At the r²SCAN+U level, La3Mo2O10 in P1, No. 1 (remark: without LO-TO splitting) shows a highest-frequency Γ mode without LO–TO splitting of 838 cm⁻¹.
At the PET-OMAD-S (machine-learned potential) level, Hf2TaNbGe2 in Immm, No. 71 (+4.5% shear, axes [001] and [010]) (remark: without LO-TO splitting) shows a highest-frequency Γ mode without LO–TO splitting of 264 cm⁻¹.